Computed values

Calculations on Zn2GeF6 (space group P-31m, No. 162) with r2SCAN yield a unit cell volume (9 atoms) of 115.1 Å³.